Simulation summary

With DFT (r2SCAN), we obtain for La8CoNi2Ir (P2/m) a nickel 3d occupation number per atom of 8.8, an occupied Ni 3d band center relative to the Fermi level of -2.30 eV, an iridium 5d occupation number per atom of 7.9 and an occupied Ir 5d band center relative to the Fermi level of -3.00 eV.

With DFT (r2SCAN), we obtain for Fe$_{3}$Ni (P4/mmm, #123) an iron 3d occupation number per atom of 6.7, an occupied Fe 3d band center relative to the Fermi level of -2.91 eV, a nickel 3d occupation number per atom of 8.7 and an occupied Ni 3d band center relative to the Fermi level of -2.97 eV.

With DFT (r2SCAN), we obtain for ordered IrIn$_{0.5}$Ga$_{0.5}$ (P4/mmm, #123) an iridium 5d occupation number per atom of 8.1, an occupied Ir 5d band center relative to the Fermi level of -2.77 eV, an indium 5s occupation number per atom of 0.9, an occupied In 5s band center relative to the Fermi level of -7.30 eV, an indium 5p occupation number per atom of 2.1 and an occupied In 5p band center relative to the Fermi level of -4.67 eV.

Calculations on Na$_{2}$HgPdF$_{6}$ (P1, #1) with DFT (r2SCAN) yield a mercury 5d occupation number per atom of 9.9, a DOS-weighted average of E − E$_{VBM}$ over occupied Hg 5d states of -5.46 eV, a palladium 4d occupation number per atom of 8.4, a DOS-weighted average of E − E$_{VBM}$ over occupied Pd 4d states of -1.23 eV, a fluorine 2p occupation number per atom of 5.7 and a DOS-weighted average of E − E$_{VBM}$ over occupied F 2p states of -3.95 eV.

Calculations on AgWCl$_{6}$ (P$\bar{1}$, #2) with r2SCAN+U+rVV10 yield a silver 4d occupation number per atom of 9.9, a DOS-weighted average of E − E$_{VBM}$ over occupied Ag 4d states of -2.44 eV, a tungsten 5d occupation number per atom of 4.1, a chlorine 3p occupation number per atom of 5.4 and a DOS-weighted average of E − E$_{VBM}$ over occupied Cl 3p states of -3.27 eV.

With r2SCAN+rVV10, we obtain for RbBa$_{4}$Sb$_{3}$O (I4/mcm, #140) an antimony 5p occupation number per atom of 4.5, a DOS-weighted average of E − E$_{VBM}$ over occupied Sb 5p states of -1.18 eV, an oxygen 2p occupation number per atom of 5.3 and a DOS-weighted average of E − E$_{VBM}$ over occupied O 2p states of -2.86 eV.

Calculations on AgBiCr$_{2}$O$_{8}$ (P$\bar{3}$m1, #164) with DFT (r2SCAN) yield a silver 4d occupation number per atom of 9.9, a DOS-weighted average of E − E$_{VBM}$ over occupied Ag 4d states of -1.06 eV, a bismuth 6s occupation number per atom of 1.7, a DOS-weighted average of E − E$_{VBM}$ over occupied Bi 6s states of -8.18 eV, a bismuth 6p occupation number per atom of 1.1 and a DOS-weighted average of E − E$_{VBM}$ over occupied Bi 6p states of -4.92 eV.

Calculations on Y$_{6}$Cu$_{2}$Ag (Immm, #71) with DFT (r2SCAN) yield an yttrium 4d occupation number per atom of 2.1, an occupied Y 4d band center relative to the Fermi level of -1.27 eV, a copper 3d occupation number per atom of 9.7, an occupied Cu 3d band center relative to the Fermi level of -3.42 eV, a silver 4d occupation number per atom of 9.7 and an occupied Ag 4d band center relative to the Fermi level of -5.00 eV.

Calculations on BiCrO$_{4}$ (Fddd, #70) with r2SCAN+U yield an oxygen 2p occupation number per atom of 4.8 and an occupied O 2p band center relative to the Fermi level of -4.32 eV.

Calculations on Ba$_{2}$PdBi$_{2}$ (C2/m, #12) with r2SCAN+rVV10 yield a barium 5p occupation number per atom of 6.0, an occupied Ba 5p band center relative to the Fermi level of -14.06 eV, a palladium 4d occupation number per atom of 9.5, an occupied Pd 4d band center relative to the Fermi level of -2.58 eV, a bismuth 6s occupation number per atom of 1.8 and an occupied Bi 6s band center relative to the Fermi level of -10.74 eV.

Calculations on Fe4P6ON12 (I-43m) with DFT (r2SCAN) yield an iron 3d occupation number per atom of 6.3, a DOS-weighted average of E − E$_{VBM}$ over occupied Fe 3d states of -3.13 eV, a phosphorus 3p occupation number per atom of 1.3, a DOS-weighted average of E − E$_{VBM}$ over occupied P 3p states of -8.35 eV, an oxygen 2p occupation number per atom of 5.2 and a DOS-weighted average of E − E$_{VBM}$ over occupied O 2p states of -5.95 eV.

With DFT (r2SCAN), we obtain for Mo$_{2}$MnFe$_{5}$B$_{2}$ (P4/mbm, #127) a molybdenum 4d occupation number per atom of 5.3, an occupied Mo 4d band center relative to the Fermi level of -2.88 eV, a manganese 3d occupation number per atom of 5.8, an occupied Mn 3d band center relative to the Fermi level of -2.28 eV, an iron 3d occupation number per atom of 6.8 and an occupied Fe 3d band center relative to the Fermi level of -2.57 eV.

With r2SCAN+rVV10, we obtain for C$_{18}$H$_{20}$Cd$_{2}$N$_{10}$O$_{12}$ (P$\bar{1}$, #2) a nitrogen 2p occupation number per atom of 3.4, a DOS-weighted average of E − E$_{VBM}$ over occupied N 2p states of -4.26 eV, a hydrogen 1s occupation number per atom of 0.6 and a DOS-weighted average of E − E$_{VBM}$ over occupied H 1s states of -6.11 eV.

Calculations on Ag$_{3}$SbF$_{12}$ (P$\bar{1}$, #2) with DFT (r2SCAN) yield a fluorine 2p occupation number per atom of 5.6 and a DOS-weighted average of E − E$_{VBM}$ over occupied F 2p states of -3.63 eV.

With DFT (r2SCAN), we obtain for TiNiGa (P$\bar{6}$m2, #187) a titanium 3d occupation number per atom of 2.9, an occupied Ti 3d band center relative to the Fermi level of -1.82 eV, a nickel 3d occupation number per atom of 8.8, an occupied Ni 3d band center relative to the Fermi level of -2.15 eV, a gallium 4s occupation number per atom of 1.2 and an occupied Ga 4s band center relative to the Fermi level of -7.04 eV.

With r2SCAN+rVV10, we obtain for RbBaTaSe4 (P21/m) a rubidium 4p occupation number per atom of 6.0, a DOS-weighted average of E − E$_{VBM}$ over occupied Rb 4p states of -10.20 eV, a barium 5p occupation number per atom of 6.0, a DOS-weighted average of E − E$_{VBM}$ over occupied Ba 5p states of -12.32 eV, a tantalum 5d occupation number per atom of 3.7 and a selenium 4p occupation number per atom of 4.8.